First-principles data

| Formula | Space group | Theory | Calculated minimum direct band gap with spin-orbit coupling [eV] |
|---|---|---|---|
| I8In3PbTl3 | R-3m | r2SCAN+rVV10 | 1.42 |
| CaP2Pb2 | P6_3/mmc | r2SCAN+rVV10 | 0.54 |
| Br5K2LiPb | Cmc2_1 | r2SCAN+rVV10 | 2.86 |
| H6Li2O6Pb | P2_1/c | DFT-r2SCAN | 3.18 |
| AsMgO6Sb | P-31c | DFT-r2SCAN | 3.55 |